Simulation summary

orthorhombic MgAl2SiN4 [Pmn21] | derived from diffusion Monte Carlo on cohesion (with LDA's fixed nodes) and from the RPA on formation and cohesion (on r2SCAN's orbitals) | RPA underestimation of the cohesive energy: 0.22 eV/atom